Computed values

DFT-PBEsol run on ZrTi2PdO [I4/mcm] finished: formation enthalpy = -1.43 eV per atom
DFT (r2SCAN) run on PuFeAl [C2/m] finished: formation enthalpy = -0.24 eV per atom
DFT (r2SCAN) run on LaSc2Cu4Al [R-3m] finished: formation enthalpy = -0.24 eV per atom
DFT (r2SCAN) run on Cu6AlSi [P4/mmm] finished: formation enthalpy = -0.12 eV per atom
MACE-MPA-0 (machine-learned potential) run on MgZr3P [Pm-3m] finished: formation enthalpy = -0.28 eV per atom
DFT (r2SCAN) run on Ba3GeS4O [R3m] finished: formation enthalpy = -1.98 eV per atom
r²SCAN+rVV10 run on Ho2Se3 [Fddd] finished: formation enthalpy = -2.19 eV per atom
hybrid DFT (HSE06) run on Ca2PtAu3 [R-3m] finished: formation enthalpy = -0.71 eV per atom